At the GGA-PBEsol level, D019 WIr3 shows a volume of the unit cell of 114.6 Å³, a number of atoms in the cell of 8 and a volume per atom of 14.33 Å³.

According to r²SCAN, GdBiTaV5O18 in #1 has a unit cell volume (Z = 1) of 409.2 Å³.

At the r²SCAN level, Ag2PdP2O7 in #15 shows a unit-cell volume (48 atoms) of 665.3 Å³.

At the rigid-ion Morse (force field) level, TiGe2O6 in #162 shows a unit cell volume (Z = 1) of 88.15 Å³.